First-principles data

Q: What does DFT-HSE06 give for Sc on the Bi site (Sc_Bi) in Sr2BiScO6 (P2_1/c, monoclinic)?
A: The ε(0/-2) − E_v is 1.34 eV and the E_c − ε(0/-2) is 2.36 eV.

Q: What does DFT-HSE06 give for an Al-for-Ti substitution (Al_Ti) in TiS2 (R-3m, rhombohedral)?
A: The ε(0/-1) − E_v is 0.00 eV and the E_c − ε(0/-1) is 0.66 eV.

Task: estimate the DFT-r2SCAN result for the Be–Sc complex (Be_Al–Sc_Al) in AlN.
Answer: ε(+1/0) − E_v -0.30 eV and ε(0/-1) − E_v 0.50 eV

Q: What does DFT-HSE06 give for the Al–Mg complex (Al_Hf–Mg_Hf) in ferroelectric orthorhombic HfO2 (remark: the host may rearrange around Al_Hf–Mg_Hf(0); the host may rearrange around Al_Hf–Mg_Hf(-1))?
A: The ε(0/-1) − E_v is 1.08 eV and the E_c − ε(0/-1) is 5.00 eV.

Task: estimate the DFT-HSE06 result for a Zn-for-Cu substitution (Zn_Cu) in Cu2MgSnSe4 (I-4, tetragonal) (2a (0, 0, 0)).
Answer: ε(+1/0) − E_v 0.96 eV and E_c − ε(+1/0) 0.01 eV

Q: What does r2SCAN with HSE06 band edges give for the Si self-interstitial (Si_i) in coesite (SiO2)?
A: The ε(+1/0) − E_v is 4.19 eV, the E_c − ε(+1/0) is 3.52 eV, the ε(0/-1) − E_v is 6.15 eV, the E_c − ε(0/-1) is 1.56 eV, the ε(-1/-2) − E_v is 6.80 eV and the E_c − ε(-1/-2) is 0.91 eV.

Q: What does DD-RSH-CAM give for Se vacancy in Cd2SeS (P3m1) (remark: further charges may be stable)?
A: The ε(+2/0) − E_v is 1.33 eV and the E_c − ε(+2/0) is 0.93 eV.

Q: What does DFT-HSE06 give for N on Te's site in HgBeTe2 (I-42d) (remark: further charges may be stable)?
A: The ε(+1/-1) − E_v is 0.03 eV and the E_c − ε(+1/-1) is 1.88 eV.

Task: estimate the DFT-HSE06 result for H in an interstitial position (H_i) in GaP.
Answer: ε(+1/-1) − E_v 1.29 eV and E_c − ε(+1/-1) 0.95 eV

Q: What does r2SCAN with HSE06 band edges give for Li in an interstitial position (Li_i) in rock-salt BaO?
A: The ε(+1/0) − E_v is 3.32 eV and the E_c − ε(+1/0) is 0.00 eV.

Q: What does DFT-HSE06 give for an As-for-S substitution (As_S) in ZrS3 (P2_1/m, monoclinic) (Wyckoff position 2e at (0.03, 0.25, 0.83))?
A: The ε(+3/+2) − E_v is 0.06 eV, the E_c − ε(+3/+2) is 1.92 eV, the ε(+2/+1) − E_v is 0.50 eV, the E_c − ε(+2/+1) is 1.48 eV, the ε(+1/0) − E_v is 1.15 eV and the E_c − ε(+1/0) is 0.84 eV.

Q: What does DFT-HSE06 give for S vacancy in WSeS (P-3m1)?
A: The ε(0/-1) − E_v is 1.25 eV and the E_c − ε(0/-1) is 0.14 eV.

Task: estimate the DFT-HSE06 result for the As self-interstitial (As_i) in CuPt-ordered Ga2AsP (R3m, rhombohedral).
Answer: ε(+1/0) − E_v 0.97 eV, E_c − ε(+1/0) 0.88 eV, ε(0/-1) − E_v 1.08 eV and E_c − ε(0/-1) 0.78 eV

Task: estimate the r2SCAN with HSE06 band edges result for an O-site vacancy (V_O) in tetragonal perovskite SrZrO3 (4a (0, 0, 0.25)) (remark: further charges may be stable; The perfect crystal gains by a distortion that a defect or a carrier set off in another calculation, so it is probably unstable at 0 K, and these numbers are for the undistorted form).
Answer: ε(+2/+1) − E_v 3.68 eV, E_c − ε(+2/+1) 1.55 eV, ε(+1/0) − E_v 4.32 eV and E_c − ε(+1/0) 0.91 eV

Task: estimate the DFT-HSE06 result for a Na-site vacancy (V_Na) in NaZnP (P4/nmm, tetragonal).
Answer: ε(0/-1) − E_v 0.04 eV and E_c − ε(0/-1) 1.73 eV

Task: estimate the r2SCAN+rVV10 with HSE06 band edges result for Dy on Sb's site in Sb2Te3 (C2/m) (site 4i at 0.24 0 0.68) (remark: 4f levels left out).
Answer: ε(+2/0) − E_v 0.00 eV and E_c − ε(+2/0) 0.52 eV